Simulation summary

With PET-OMat-S (machine-learned potential), we obtain for FeCsF₆ in R3̄, No. 148 a unit cell volume (hexagonal axes) of 448.7 Å³ and a number of atoms in the cell of 24.

With GGA-PBE, we obtain for Ir2PbB2 in Fddd a unit cell volume (Z = 8) of 615.2 Å³ and a volume per atom of 15.38 Å³.

With PBE+D4, we obtain for BiCu₂SbS₄ in P2₁/m, No. 11 a unit cell volume of 338.3 Å³, a number of formula units Z of 2 and a volume per atom of 21.15 Å³.

Calculations on ZnWO4 in P2/c with r²SCAN yield a unit cell volume of 131.5 Å³ and a number of atoms in the cell of 12.

Calculations on Ga₃LaMg₄ in P4/mmm, No. 123 with GGA-PBEsol yield a unit cell volume (8 atoms) of 177.0 Å³.

With r²SCAN, we obtain for TaBe2 in Fd-3m a unit cell volume of 275.8 Å³ and a number of atoms in the cell of 24.

Calculations on CoMgGe in Pnma, No. 62 with r²SCAN yield a unit cell volume (Z = 4) of 177.2 Å³ and a volume per atom of 14.77 Å³.

Calculations on cadmium chloride (CdCl₂) in P3̄m1, No. 164 with optB88-vdW yield a unit cell volume (3 atoms) of 75.62 Å³.